We ran r²SCAN on the 237Np Mössbauer resonance in RbMgNpBr₆ in No. 163 and found that its isomeric shift of Np referred to NpAl₂ is 29 mm/s.
We ran r²SCAN on the 237Np Mössbauer resonance in SrCaNp₂O₈ in No. 12 and found that its isomeric shift of Np referred to NpAl₂ is -51 mm/s.
We ran r²SCAN on the 237Np Mössbauer resonance in La₂NiNpS₅ in No. 36 and found that its isomeric shift of Np referred to NpAl₂ is 17 mm/s.
When the 237Np Mössbauer spectrum of Np2N in P-3m1 is calculated with r²SCAN, the isomeric shift of Np referred to NpAl₂ is 4 mm/s.
When the 237Np Mössbauer spectrum of Cs2TlNpCl6 in Pmmn is calculated with r²SCAN, the isomeric shift of Np referred to NpAl₂ is 29 mm/s.
We ran r²SCAN+rVV10 on the 237Np Mössbauer spectrum of InNpI6 in C2 and found that its isomeric shift of Np referred to NpAl₂ is 26 mm/s.
We ran r²SCAN on the 237Np Mössbauer resonance in neptunium dodecaboride in No. 225 and found that its isomeric shift of Np referred to NpAl₂ is 4 mm/s.
When the 237Np Mössbauer resonance in CsNp(SO₄)₂ in No. 14 is calculated with r²SCAN, the isomeric shift of Np referred to NpAl₂ is 38 mm/s.
When the 237Np Mössbauer resonance in Y₆NpO₁₂ in No. 148 is calculated with r²SCAN, the isomeric shift of Np referred to NpAl₂ is -62 mm/s.
We ran r²SCAN on the 237Np Mössbauer resonance in CaNp(PO₄)₂ in No. 5 and found that its isomeric shift of Np referred to NpAl₂ is -4 mm/s.
When the 237Np Mössbauer resonance in Li₂AuNpO₆ in No. 12 is calculated with r²SCAN, the isomeric shift of Np referred to NpAl₂ is -79 mm/s.